{"formula": "PbSnS3", "sg": "Pnma", "xc": "HSE06+D3", "unit cell volume [Å³]": 445.0, "number of atoms in the cell": 20}
{"formula": "Al5CuPt2", "sg": "Pm", "xc": "PBEsol", "unit cell volume [Å³]": 117.0, "number of formula units Z": 1}
{"formula": "Co3PdSi4", "sg": "R3", "xc": "PBEsol", "unit cell volume (hexagonal axes) [Å³]": 272.6, "number of atoms in the cell": 24, "volume per atom [Å³]": 11.36}
{"formula": "AuPdCa2", "sg": "Cmmm", "xc": "PBEsol", "volume of the unit cell (8 atoms) [Å³]": 174.7, "volume per atom [Å³]": 21.84}
{"formula": "CoMnSb", "sg": "Fm-3m", "xc": "r2SCAN", "conventional cell volume [Å³]": 1591, "number of formula units Z": 32}
{"formula": "Ca6HfO8", "sg": "Fmmm", "xc": "HSE06", "volume of the unit cell [Å³]": 847.2, "number of atoms in the cell": 60}
{"formula": "ordered Zn0.25Hg0.75S", "sg": "P-43m", "xc": "PBEsol", "unit cell volume (8 atoms) [Å³]": 190.3}
{"formula": "CaLa(O2)2F", "sg": "Cmcm", "xc": "r2SCAN", "unit cell volume (Z = 4) [Å³]": 373.2}
{"formula": "AlAg6", "sg": "C2/m", "xc": "PBEsol", "unit cell volume [Å³]": 229.7, "number of atoms in the cell": 14}
{"formula": "PbI2", "sg": "Pnnm", "xc": "r2SCAN+rVV10", "unit cell volume [Å³]": 262.1, "number of atoms in the cell": 6}
{"formula": "Cu7Al", "sg": "Fm-3m", "xc": "rMS-RPBEl", "unit cell volume [Å³]": 379.8, "number of atoms in the cell": 32}
{"formula": "TlGa4AlSb6", "sg": "P3m1", "xc": "PBEsol", "unit cell volume (12 atoms) [Å³]": 359.2, "volume per atom [Å³]": 29.93}
{"formula": "B2Al8P2Sb7As", "sg": "Pm", "xc": "r2SCAN", "volume of the conventional unit cell [Å³]": 493.9, "number of atoms in the cell": 20, "volume per atom [Å³]": 24.70}
{"formula": "NpRbCs2Cl6", "sg": "P21/c", "xc": "r2SCAN+rVV10", "cell volume V [Å³]": 732.8, "number of atoms in the cell": 20}
{"formula": "CaGeP2", "sg": "P3m1", "xc": "PET-OMat-S (machine-learned potential)", "volume of the conventional unit cell (Z = 1) [Å³]": 106.8}
{"formula": "LuMoN3", "sg": "Ama2", "xc": "PET-MAD-S 1.6 (machine-learned potential)", "volume of the unit cell [Å³]": 281.5, "number of formula units Z": 4}
{"formula": "ReLiN2", "sg": "R3m", "xc": "r2SCAN", "volume of the conventional unit cell (hexagonal axes, 12 atoms) [Å³]": 110.4}
{"formula": "Ru2Ba5O9Cl2", "sg": "P63/mmc", "xc": "r2SCAN", "unit-cell volume (Z = 2) [Å³]": 739.1, "volume per atom [Å³]": 20.53}
{"formula": "Sn2In6Cu3Li3S14", "sg": "P1", "xc": "r2SCAN+rVV10", "unit cell volume (56 atoms) [Å³]": 1249}
{"formula": "MgMnO2", "sg": "R-3m", "xc": "PBE", "remark": "not the ground state", "volume of the conventional unit cell (hexagonal axes, Z = 3) [Å³]": 125.0}
{"formula": "Mg5Cd2S4Se3", "sg": "R3m", "xc": "r2SCAN", "volume of the unit cell (hexagonal axes, Z = 3) [Å³]": 1044}
{"formula": "NaLi3H4Se4", "sg": "C2", "xc": "PBEsol", "unit cell volume (24 atoms) [Å³]": 454.2, "volume per atom [Å³]": 18.92}
{"formula": "Sn2CSi", "sg": "C2", "xc": "PET-MAD-S 1.6 (machine-learned potential)", "cell volume (16 atoms) [Å³]": 324.1, "volume per atom [Å³]": 20.25}
{"formula": "CrNi3Se4", "sg": "P-43m", "xc": "r2SCAN", "cell volume V (8 atoms) [Å³]": 156.7}